Ba$_{2}$P$_{7}$Br (space group P2$_{1}$/m), positive charge carriers (holes) / HSE06 + spin-orbit coupling / thermoelectric power at 300 K and a carrier density of 1e+18 cm⁻³: 549 μV/K / thermoelectric power at 300 K and a carrier density of 1e+19 cm⁻³: 351 μV/K / thermoelectric power at 300 K and a carrier density of 1e+20 cm⁻³: 165 μV/K / thermoelectric power at 300 K and a carrier density of 1e+21 cm⁻³: 45 μV/K
Mg3MoN4 (space group C2/m), holes / HSE06 + spin-orbit coupling / thermoelectric power at 300 K and a carrier density of 1e+18 cm⁻³: 493 μV/K / thermoelectric power at 300 K and a carrier density of 1e+19 cm⁻³: 298 μV/K / thermoelectric power at 300 K and a carrier density of 1e+20 cm⁻³: 124 μV/K / thermoelectric power at 300 K and a carrier density of 1e+21 cm⁻³: 34 μV/K
CaNbVO$_{6}$ (space group P-31c), n-type carriers / r2SCAN + spin-orbit coupling (remark: The electrons are so heavy that they may hop rather than move in bands, which the calculation assumes) / thermoelectric power at 300 K and a carrier density of 1e+18 cm⁻³: -786 μV/K / thermoelectric power at 300 K and a carrier density of 1e+19 cm⁻³: -588 μV/K / thermoelectric power at 300 K and a carrier density of 1e+20 cm⁻³: -391 μV/K / thermoelectric power at 300 K and a carrier density of 1e+21 cm⁻³: -202 μV/K
MgSi$_{2}$B$_{12}$ (space group Pnma), positive charge carriers (holes) / HSE06 + spin-orbit coupling / thermoelectric power at 300 K and a carrier density of 1e+18 cm⁻³: 629 μV/K / thermoelectric power at 300 K and a carrier density of 1e+19 cm⁻³: 431 μV/K / thermoelectric power at 300 K and a carrier density of 1e+20 cm⁻³: 236 μV/K / thermoelectric power at 300 K and a carrier density of 1e+21 cm⁻³: 61 μV/K